Calculated properties

r2SCAN predicts that Au4 Ni1 Sc5 [P4/mmm] has an ε″ (interband, 0.5 eV) of 54, an ε″ (interband, 0.75 eV) of 20, an ε″ (interband, 1 eV) of 9.1, an ε″ (interband, 1.25 eV) of 5.3, an ε″ (interband, 1.5 eV) of 4.8 and an ε″ (interband, 2 eV) of 5.5.
r2SCAN predicts that Mg5VRh6 [Cmmm] has a V 3d electron count per atom (filled states) of 3.7, an occupied V 3d band centre relative to E$_F$ of -2.63 eV, a Rh 4d electron count per atom (filled states) of 8.7 and an occupied Rh 4d band centre relative to E$_F$ of -2.25 eV.
HSE06+SOC predicts that free holes in Ca1 O6 Sr2 U1 [P2$_1$/c] has a (S²σ/τ)_max at T = 300 K of 8.9 ×10¹⁰ W/(m K² s), a (S²σ/τ)_max at T = 600 K of 10 ×10¹⁰ W/(m K² s) and a (S²σ/τ)_max at T = 900 K of 10 ×10¹⁰ W/(m K² s).
r²SCAN+rVV10 gives KNaZrS3 [C2/c] a modulus of the sodium nuclear quadrupole coupling e²Qq/h of 1.10 MHz, a highest-frequency Na NQR line of 0.584 MHz, a principal EFG component V$_{zz}$ at the Zr site of -4.27 ×10²¹ V/m², an asymmetry parameter η of the Zr EFG tensor of 1, a modulus of the zirconium nuclear quadrupole coupling e²Qq/h of 18.2 MHz and a highest-frequency Zr NQR line of 4.81 MHz.
a dielectric-dependent hybrid+SOC gives the β-Ga$_{1.5}$Al$_{0.5}$O$_3$–β-Ga$_{1.25}$Al$_{0.75}$O$_3$ heterointerface, pseudomorphic on β-Ga$_2$O$_3$(001) (remark: this method failed a lab check: barrier for holes) a valence-band edge of β-Ga1.5Al0.5O3 above that of β-Ga1.25Al0.75O3 of 0.094 eV.
HLE17 predicts that 3R-MoSe$_2$ (uniaxially strained by +2% along [0001], zero transverse strain) (remark: doubtful: the k-points may have missed a band edge, or a crossing of bands) has an electron band mass of 0.99 m_0. In experiments on MoSe2 (P63/mmc), the electron mass is 0.8 m_e (monolayer).
r2SCAN predicts that Ga3 Pt7 [C2/m] has an E$_f$ of -0.52 eV/atom.
r²SCAN+SOC predicts that conduction electrons in Ag1 Ca1 O4 V1 [Pnma] has a thermoelectric power (TEP) at 600 K with doping of 1e+18 per cubic centimetre of -701 μV/K, a thermoelectric power (TEP) at 600 K with doping of 1e+19 per cubic centimetre of -503 μV/K, a thermoelectric power (TEP) at 600 K with doping of 1e+20 per cubic centimetre of -308 μV/K and a thermoelectric power (TEP) at 600 K with doping of 1e+21 per cubic centimetre of -132 μV/K.
r²SCAN+rVV10 predicts that C$_{32}$H$_{16}$Cl$_2$GeN$_8$ [P$\bar{1}$] has an E$_f$ of -0.01 eV/atom.
r²SCAN+U gives Co3 Cu1 Mg2 O8 [R3m] a bulk modulus of 193 GPa.
r²SCANh gives BaAl2O4 [R-3m] an E$_f$ of -3.26 eV/atom. As measured, BaAl2O4 (P63) has a formation enthalpy of -557.88 kcal/mol (298 K).
HSE06 predicts that Cs1 O8 [C2/m] has a theoretical minimum vertical gap between the valence and conduction bands of 0.12 eV.
r2SCAN predicts that Pt2 Sb1 Sc5 [I4/mcm] has an ε″ (interband, 3 eV) of 13 and an ε″ (interband, 5 eV) of 8.5.
r2SCAN predicts that MgAu2 [Cmcm] has a V/N of 17.5 Å^3/atom.
vdW-DF gives Cs3 K1 Li2 P2 [Pm] an electron band mass of 0.22 m_0.
r2SCAN predicts that Al7 Mn5 Sc1 [Imm2] has a d$_{NN}$(Mn–Mn) of 2.51 Å, a nearest-neighbour bond length d(Mn–Al) of 2.53 Å and a nearest-neighbour bond length d(Sc–Al) of 2.92 Å.